Simulation summary

When Ag2CaS2 in I4_1/amd, no. 141 is calculated with DFT-PBEsol, the mean atomic volume is 21 A^3/atom.